Simulation summary

Q: What does r²SCAN give for Ni2NbMg (Fm-3m)?
A: The convex hull distance ΔE_hull is 84 meV/atom, the cohesion energy is 4.48 eV per atom, the DOS at the Fermi level is 0.94 per eV per atom, the band value of the electronic specific heat coefficient is 8.84 mJ/(mol K²) and the ρ_calc is 7.02 g/cm3.

Q: What does r²SCAN give for PuCuBaO5 (C2/c)?
A: The convex hull distance ΔE_hull is 147 meV/atom, the cohesion energy is 5.24 eV per atom, the DOS at the Fermi level is 0.09 per eV per atom, the band value of the electronic specific heat coefficient is 1.60 mJ/(mol K²), the ρ_calc is 6.93 g/cm3 and the energy of formation including the spin-orbit interaction is -2.384 eV per atom.

Q: What does r²SCAN give for AlFe2Y2 (P4/mbm)?
A: The convex hull distance ΔE_hull is 135 meV/atom, the cohesion energy is 4.31 eV per atom, the DOS at the Fermi level is 0.63 per eV per atom, the band value of the electronic specific heat coefficient is 7.40 mJ/(mol K²) and the ρ_calc is 5.21 g/cm3.

Q: What does PET-OMAD-S (machine-learned potential) give for ordered SrSe0.5Te0.5 (R-3m)?
A: The S(298.15 K) is 87.20 J/(mol K).

Task: estimate the r²SCAN result for Ti5MgS10 (P-1).
Answer: convex hull distance ΔE_hull 2 meV/atom, cohesion energy 4.99 eV per atom, DOS at the Fermi level 0.46 per eV per atom, band value of the electronic specific heat coefficient 17.4 mJ/(mol K²) and ρ_calc 3.11 g/cm3

Task: estimate the r2SCAN+rVV10 result for GaY8Te4Se3 (R-3m).
Answer: convex hull distance ΔE_hull 13 meV/atom, cohesion energy 5.19 eV per atom, DOS at the Fermi level 0.29 per eV per atom, band value of the electronic specific heat coefficient 11.0 mJ/(mol K²), ρ_calc 5.96 g/cm3 and energy of formation including the spin-orbit interaction -1.688 eV per atom

Q: What does r2SCAN+U give for Fe2Mn3Ge3O12 garnet?
A: The constant-volume heat capacity at 50 K is 60 J/(mol K), the constant-volume heat capacity at 100 K is 166 J/(mol K), the constant-volume heat capacity at 200 K is 306 J/(mol K), the constant-volume heat capacity at 298 K is 380 J/(mol K), the constant-volume heat capacity at 600 K is 460 J/(mol K) and the constant-volume heat capacity at 1000 K is 484 J/(mol K).

Task: estimate the r²SCAN result for IrFeZr2 (P4/mmm).
Answer: convex hull distance ΔE_hull 95 meV/atom, cohesion energy 6.31 eV per atom, DOS at the Fermi level 0.53 per eV per atom, band value of the electronic specific heat coefficient 5.00 mJ/(mol K²), ρ_calc 10.43 g/cm3 and energy of formation including the spin-orbit interaction -0.509 eV per atom

Task: estimate the r²SCAN result for AlMg14Y (Amm2).
Answer: convex hull distance ΔE_hull 51 meV/atom, cohesion energy 2.00 eV per atom, DOS at the Fermi level 0.40 per eV per atom, band value of the electronic specific heat coefficient 15.0 mJ/(mol K²) and ρ_calc 2.07 g/cm3

Task: estimate the self-consistent phonons (a learned potential corrected by r2SCAN+rVV10, on DFT's structure as the potential relaxed it when warm) result for TcReTl2S4 (P1) (temperature: 300).
Answer: vibrational free energy at 300 K from SCPH with an r2SCAN-corrected potential -23.2 meV/atom, SCPH vibrational entropy S_vib at 300 K (r2SCAN-corrected potential) 280.0 J/(mol K) and anharmonicity score at 300 K for classical nuclei from SCPH with an r²SCAN-corrected ML potential 0.18

Task: estimate the a learned potential, harmonic, on a structure that the potential relaxed and DFT didn't result for FeBi7Sb24Se48 (Cm) (element: Fe).
Answer: upper edge divided by lower edge of the lowest-frequency gap in the phonon spectrum computed with a machine-learning force field (1 without a gap) 1.13, zero-point energy from a machine-learned potential 20.8 meV/atom, MLIP vibrational entropy S_vib at 298 K 3560 J/(mol K) and Fe phonon band center (MLIP) 163 cm-1

Q: What does PBEsol+DMFT give for TiTe (P-6m2)?
A: The Sommerfeld constant is 1.572 mJ/(mol K²).

Q: What does PBEsol+DMFT give for Sn2In3NiY3(10-10) (P-62m) (6.5 Å slab)?
A: The Sommerfeld constant is 12.492 mJ/(mol K²).

Q: What does r²SCAN give for GaIn4CoY (P4/mmm)?
A: The convex hull distance ΔE_hull is 55 meV/atom, the cohesion energy is 3.34 eV per atom, the DOS at the Fermi level is 0.35 per eV per atom, the band value of the electronic specific heat coefficient is 5.81 mJ/(mol K²) and the ρ_calc is 7.63 g/cm3.

Task: estimate the r2SCAN, quasi-harmonic to first order, at constant pressure, with the electrons' part, if any result for ScAlO3 (C2/m).
Answer: heat capacity at constant pressure at 300 K (r2SCAN) 87.5 J/(mol K)

Q: What does r²SCAN give for CoSb?
A: The (V_compound − V_elements)/V_elements is -17.4 %, the enthalpy of formation is -8.00 kJ/mol and the decomposition energy (compound minus competing phases) is 11.2 kJ/mol.